First-principles data

compound	space group	case	theory	remark	result	expt.
zirconium iron phosphide ZrFe4P12	Im-3	-	r2SCAN	-	Drude plasma energy ħΩ_p 0.89 eV; √⟨v_F²⟩ 2.35 ×10⁵ m/s; product of resistivity and mean free path 205 ×10⁻¹⁶ Ω m²	-
vanadium aluminum carbide V5AlC2	Immm	-	r2SCAN+rVV10	doubtful: it includes the strain energy of another functional's geometry	enthalpy of formation -0.47 eV per atom	-
C10H8CdN2O4S	P-421m	-	r2SCAN+rVV10	-	Cd-site V_zz 3.45 ×10²¹ V/m²; EFG asymmetry parameter η at the Cd site 0.85; O-site V_zz 13.7 ×10²¹ V/m²; EFG asymmetry parameter η at the O site 0.16; absolute value of eQV_zz/h at the oxygen nucleus 8.47 MHz; highest O NQR frequency 2.53 MHz	-
rutile GeO2	P42/mnm	-	r2SCAN	-	calculated density 6.22 g cm⁻³; decomposition energy (negative if stable) -472 meV atom⁻¹; cohesive energy 5.00 eV per atom	density = 6.3 g/cm³ (tetragonal), cohesive energy = 340.9 kcal/mol (rutile)
intermetallic Y2CuGa3	Pmm2	-	r2SCAN	-	Y 4d PDOS per atom integrated over occupied states 2.1; centre of gravity of the occupied Y 4d states with respect to the Fermi energy -2.27 eV; Cu 3d PDOS per atom integrated over occupied states 9.7; centre of gravity of the occupied Cu 3d states with respect to the Fermi energy -3.30 eV; Ga 4s PDOS per atom integrated over occupied states 1.1; centre of gravity of the occupied Ga 4s states with respect to the Fermi energy -6.85 eV	-
C20H14O4	P-1	-	r2SCAN+rVV10	-	mean Bader charge on carbon atoms 0.20 e; mean Bader charge on hydrogen atoms 0.06 e; mean Bader charge on oxygen atoms -1.19 e	-
As4 S6	Fd-3m	-	DD-r2SCANH with spin-orbit coupling	-	calculated energy gap 3.95 eV	As4 S6 (amorphous): optical gap = 2.28 eV (300 K, photon energy where absorption coefficient is 100 cm-1, optical absorption)
C1 Ga1 Ge1 N1	P3m1	temperature: 300, mass of: N, mass: 11.0	Boltzmann equation in r2SCAN, with N's mass set to 11	-	relative coherence contribution to the lattice thermal conductivity at 300 K (BTE, r2SCAN, one element's mass changed) 0.00 %; relative weight of four-phonon processes in the scattering of heat-conducting phonons at 300 K after changing the mass of one atomic species (r2SCAN Boltzmann transport) 3.0 %; mean free path above which phonons carry half of the heat at 300 K (Boltzmann transport equation, r²SCAN, altered mass for one element) 338.3 nm; BTE-calculated LTC along the a axis at 300 K using r2SCAN with one element assigned a different mass 199.35 W m⁻¹ K⁻¹; b-axis lattice thermal conductivity at 300 K (BTE, r2SCAN) with the atomic mass of one element changed 199.35 W m⁻¹ K⁻¹; c-axis lattice thermal conductivity at 300 K from the Boltzmann transport equation in r2SCAN with the atomic mass of one element altered 167.86 W m⁻¹ K⁻¹	-
intermetallic MoCu4	I4/mmm	-	r2SCAN	-	Mo-site V_zz -2.01 ×10²¹ V/m²; EFG asymmetry parameter η at the Mo site 0.00; absolute value of eQV_zz/h at the molybdenum nucleus 1.07 MHz; highest Mo NQR frequency 0.321 MHz	-
amorphous InGaZnO4	-	interstitial O, mean over sites, Fermi level at the valence band's top, against O2 molecules	r2SCAN	the same calculation in HSE06 failed its lab check; a learned potential made the glass	formation energy of the +1 charge state 0.84 eV; formation energy of the 0 charge state 0.97 eV; formation energy of the -1 charge state 1.87 eV; formation energy of the -2 charge state 2.50 eV	-
potassium uranium neptunium sulfide K2U2NpS6	C2/m	-	HSE06	-	calculated lowest direct bandgap 0.55 eV	-
barium indium silicide BaIn2Si2	Cmcm	-	r2SCAN	-	ε″ (interband, 3 eV) 22; ε″ (interband, 5 eV) 6.0	-
lanthanum thulium oxide LaTmO3	Pnma	Tm self-interstitial	r2SCAN with HSE06 band edges	-	E_ZPL (hole capture, initial charge +2) 4.63 eV; relaxation energy E_rel (hole capture, initial charge +2) 1.10 eV; free-to-bound emission peak (radiative hole capture, initial q = +2) 3.54 eV; photoluminescence linewidth at 300 K for recombination of a valence-band hole with the defect in charge state +2 0.62 eV	-
PdAu4In	C2/m	-	r2SCAN	-	bulk resistivity times mean free path along the axis where the product is largest 13.6 ×10⁻¹⁶ Ω m²	-
mercury nickel oxide HgNi4O5	P63/mmc	-	r2SCAN+U	-	bulk modulus B 179 GPa	-
O2 Si1	C2/m	-	DD-r2SCANH	-	calculated energy gap 10.10 eV	O2 Si1 (amorphous, fused silica): band gap = 9.0 eV (298 K)
β′-MoO3	-	Mn on the Mo site (4-fold site), 1 in 8	SCAN+rVV10	-	total spin magnetic moment of the cell 1 μ_B; max. atomic spin moment m_s 0.885 μ_B	-
Ta2N	P42/mnm	(221) surface	r2SCAN	-	vacuum work function 3.67 eV	-
Zn2Sn2AsP3	C2	Al on Zn's site	HSE06	-	donor level (+1/0) above E_v 1.39 eV; donor level (+1/0) below E_c 0.00 eV	-
CaPb2Te3	C2/c	-	PET-MAD-S 1.6 (machine-learned potential)	-	bulk modulus B 39 GPa	-
As5P	-	sheet, +0.75% biaxial strain in its plane	MACE-MPA-0 (machine-learned potential)	without LO-TO splitting	highest phonon wavenumber at q = 0 (without LO–TO splitting) 290 cm-1	-
intermetallic Y6In2Al	P-62m	-	r2SCAN	-	bulk resistivity times mean free path along the axis where the product is largest 132 ×10⁻¹⁶ Ω m²; current spin polarisation P 36 %	-
junction between HgxMg1−xSe (x = 0.4375) and MgS1−xSex (x = 0.9375) (substrate: InP(001))	-	-	HSE06 with spin–orbit coupling	-	conduction band offset E_c(MgS0.0625Se0.9375) − E_c(Hg0.4375Mg0.5625Se) 1.236 eV; valence band offset E_v(Hg0.4375Mg0.5625Se) − E_v(MgS0.0625Se0.9375) 0.773 eV; calculated band gap E_g of Hg0.4375Mg0.5625Se 1.535 eV; calculated band gap E_g of MgS0.0625Se0.9375 3.544 eV	-
Co2 N1 P2 Sr2	C2/m	-	r2SCAN	-	G-modulus 50.3 GPa; E-modulus 124 GPa; Poisson's ratio (μ) 0.23; calculated density 5.03 g cm⁻³; K 74.8 GPa; universal elastic anisotropy (A_U) 0.58	-